Calculated properties

tetragonal SrGaAlSe4 (P4/nbm, No. 125)
functional: Hartree-Fock
unit cell volume: 424.4 Å³
number of formula units Z: 2
volume per atom: 30.32 Å³

tetragonal CuMg2AlTe4 (I-4, No. 82)
functional: HSE06+D3
unit cell volume: 464.8 Å³
number of atoms in the cell: 16